{"formula": "orthorhombic CrMgSr2N4", "sg": "Pmmn", "xc": "r²SCAN with spin–orbit coupling", "valence-band spin splitting Δ_v [meV]": 0.00, "k-linear spin-splitting coefficient of the valence band [eV Å]": 0.00, "conduction-band spin splitting [meV]": 0.00, "conduction band spin splitting parameter α_c [eV Å]": 0.00}
{"formula": "orthorhombic InBr (111)/anosovite-type Ta3N5 (001)", "xc": "r²SCAN+rVV10", "ideal work of separation (W_sep) [J/m²]": 1.05, "shortest film–substrate distance [Å]": 2.42, "interface dipole Δ [eV]": 1.16}
{"formula": "AlI2Cl", "sg": "Cm", "xc": "r²SCAN+rVV10", "average Bader charge of Al [e]": 2.26, "average Bader charge of I [e]": -0.72, "average Bader charge of Cl [e]": -0.83}
{"formula": "orthorhombic HgAs2", "sg": "Pna21", "case": "temperature: 900, bands: hse06, carriers: electrons, doping: 19", "xc": "AMSET without the carriers' screening of phonons (r²SCAN's bands fitted to HSE06's, with spin-orbit coupling)", "AMSET thermopower at n = 10¹⁹ cm⁻³ and T = 900 K [μV/K]": -253}
{"formula": "triclinic C16H22N4NiO10S2", "sg": "P-1", "xc": "r²SCAN+rVV10 shifted to the HSE06 gap", "long-wavelength index of refraction": 1.71, "high-frequency dielectric constant": 2.94, "real refractive index (589 nm)": 1.75, "zero-frequency electronic birefringence Δn(0)": 0.159, "Δn at 589 nm": 0.187, "Abbe value": 25}
{"formula": "tetragonal CdCe2N2Se2", "sg": "P42/nmc", "xc": "DFT-HSE06", "calculated E_g (direct) [eV]": 1.91}
{"formula": "trigonal ZrCl", "sg": "P-3m1", "xc": "r²SCAN+rVV10", "transport spin polarisation [%]": 53}
{"formula": "orthorhombic Sn5Pd2Ba", "sg": "Immm", "xc": "DFT-r2SCAN", "barium electric field gradient (V_zz) [×10²¹ V/m²]": 0.90, "η_Q(Ba)": 0.80, "Ba NQCC (absolute value) [MHz]": 5.14, "Ba NQR frequency ν_NQR (highest line) [MHz]": 2.83, "palladium electric field gradient (V_zz) [×10²¹ V/m²]": 1.69, "η_Q(Pd)": 0.05}
{"formula": "amorphous Au10Ir40W50 alloy", "xc": "DFT-r2SCAN", "remark": "a learned potential made the glass; some cells are partly ordered", "mass per unit volume [g cm⁻³]": 19.6}
{"formula": "cubic Pd3SrSe4", "sg": "Pm-3n", "xc": "DFT-r2SCAN", "remark": "metallic, and in good metals electrons carry most of the heat", "B/G ratio": 2.98, "longitudinal sound velocity [km/s]": 4.23, "v_t [km/s]": 2.03, "mean sound velocity v_m [km/s]": 2.29, "Debye temperature [K]": 243, "lower limit of lattice thermal conductivity [W/(m K)]": 0.59}
{"formula": "EuGe2", "sg": "Cmmm", "case": "(111) surface, ending in Ge over Eu", "xc": "DFT-r2SCAN", "Δz of surface Ge (positive away from the slab center) [Å]": -0.08}
{"formula": "monoclinic C4H5LiO2(2 0 -1)", "sg": "C2/c", "case": "terminated by H (out of H3CO) over HC, H, C, H2CO (out of H3CO) and LiC, from the bulk band edges", "xc": "r²SCAN+rVV10", "surface electron affinity [eV]": 2.3}
{"formula": "monoclinic GaIn6Te4Se3", "sg": "Cm", "case": "S replacing Se (site 3 of 3), 1-in-9 replacement", "xc": "DFT-r2SCAN", "remark": "doubtful: it includes the strain energy of another functional's geometry", "energy of substitution [eV]": 0.1}
{"formula": "LaCu3B", "sg": "Pm-3m", "xc": "DFT-HSE06", "compression modulus [GPa]": 103}
{"formula": "tetragonal Al2ZnW", "sg": "I-4m2", "case": "(001) in-plane biaxial strain of +2%", "xc": "SOGGA", "wavenumber of the lowest-lying optical phonon at the Brillouin zone centre (negative if imaginary) [cm-1]": 141.7}
{"formula": "monoclinic AuCu3Rh2La4", "sg": "Cm", "xc": "vdW-DF-C09", "DOS near E_F (about ±0.2 eV) [states/eV per atom]": 0.629}
{"formula": "Ti3ZrS3Se5", "sg": "Cm", "case": "at 4 GPa", "xc": "rev-vdW-DF2", "average volume per atom [Å³ per atom]": 20}
{"formula": "pyrite-type PdSb2 (100) deposited on cubic CrN (100)", "xc": "r²SCAN+rVV10 with HSE06 band edges", "remark": "this method failed a lab check: a barrier's change between two metals on one substrate", "n-SBH [eV]": 0.711, "p-SBH [eV]": 0.908}
{"formula": "orthorhombic Ge4Se9", "sg": "Pca21", "case": "vacant Se site, 4a position with (x, y, z) = (0.15, 0.3, 0.09)", "xc": "r²SCAN+rVV10 with HSE06 band edges", "remark": "further charges may be stable", "ZPL energy for hole capture by the -1 charge state [eV]": 1.71, "d_FC (hole capture, initial charge state -1) [eV]": 0.58, "mean phonon energy ħω for hole capture at q = -1 [meV]": 14, "HR factor S, lower limit (h⁺ capture, charge state -1)": 40.4, "classical activation energy for non-radiative capture of a hole by the defect with charge -1 [eV]": 0.55, "PL peak position for radiative hole capture by the -1 charge state [eV]": 1.13}
{"formula": "triclinic C14H28MnN6O4S2", "sg": "P-1", "xc": "r²SCAN with spin–orbit coupling", "spin magnetization μ₀M [T]": 0.11}
{"formula": "orthorhombic ZnCdTeSe", "sg": "I212121", "xc": "r²SCAN+rVV10 and r²SCAN", "strongest IR peak position [cm-1]": 189, "infrared intensity I_IR of the strongest IR-active phonon [km/mol]": 95.8, "infrared intensity sum [km/mol]": 617, "highest longitudinal-optic (LO) polar mode frequency [cm-1]": 218}
{"formula": "zinc-blende BN", "case": "Li interstitial, in the growth limit that most favours this defect", "xc": "r²SCAN with HSE06 band edges", "formation energy (E_F = E_g/2) [eV]": 4.94}
{"formula": "LaScCS", "sg": "R3m", "xc": "DFT-r2SCAN", "theoretical density [g cm⁻³]": 4.922, "average distance from each atom to its closest neighbor [Å]": 2.556, "a-axis lattice constant [Å]": 3.714, "c lattice constant [Å]": 19.31, "⟨d_NN⟩ (La site, 6-fold coordination) [Å]": 2.813}
{"formula": "Na2Sb4O7", "sg": "C2/c", "case": "V on Sb's site, site 8f at 0.21 0.43 0.28", "xc": "DFT-HSE06", "transition level ε(+1/+2) measured from the VBM [eV]": 1.61, "transition level ε(+1/+2) measured down from the CBM [eV]": 2.43, "transition level ε(0/+1) measured from the VBM [eV]": 2.15, "transition level ε(0/+1) measured down from the CBM [eV]": 1.89, "transition level ε(-1/0) measured from the VBM [eV]": 3.17, "transition level ε(-1/0) measured down from the CBM [eV]": 0.87}
{"formula": "cubic double perovskite NbCrSr2O6", "case": "opposite spins on successive (001) layers", "xc": "DFT-r2SCAN", "remark": "doubtful", "energy relative to the FM-initialized state [meV per Cr atom]": -37.30}
{"formula": "LiLa2FeO6", "sg": "R-3", "xc": "r²SCAN+U", "C15 [GPa]": 10.9}
{"formula": "rhombohedral IrPaLi2O6", "sg": "R-3", "xc": "DFT-r2SCAN", "distance to the convex hull [meV/atom]": 71, "E_coh [eV atom⁻¹]": 5.65, "theoretical density [g cm⁻³]": 7.67, "formation energy E_f calculated with spin–orbit coupling (SOC) [eV atom⁻¹]": -2.309}
{"formula": "rhombohedral In2BaO4", "sg": "R-3m", "xc": "rev-vdW-DF2", "remark": "without LO-TO splitting", "maximum zone-center phonon frequency (no LO-TO splitting) [cm-1]": 665}
{"formula": "monoclinic In3AsS3", "sg": "Cm", "case": "absolute temperature 300 K", "xc": "r²SCAN+rVV10", "median group velocity of heat-carrying phonons along the direction of lowest thermal conductivity [km/s]": 1.1, "median phonon lifetime (heat-carrying modes, minimum-κ direction) [ps]": 24}
{"formula": "Hf2ZrCu4Si4", "sg": "Immm", "xc": "DFT-r2SCAN", "Zr NQCC (absolute value) [MHz]": 11.0, "Zr NQR frequency ν_NQR (highest line) [MHz]": 3.00, "copper electric field gradient (V_zz) [×10²¹ V/m²]": -1.76, "η_Q(Cu)": 0.65, "Cu NQCC (absolute value) [MHz]": 9.37, "Cu NQR frequency ν_NQR (highest line) [MHz]": 5.00}
{"formula": "hexagonal SnPt2Gd", "sg": "P63/mmc", "xc": "DFT-r2SCAN", "wavelength of the reflectance dip [nm]": 500, "R_min at the reflectivity dip [%]": 35}
{"formula": "TaNbNi", "sg": "Fmmm", "case": "neutral Ta vacancy, 36-atom cell", "xc": "DFT-r2SCAN", "DOS near E_F (about ±0.4 eV) [states/eV per atom]": 0.941}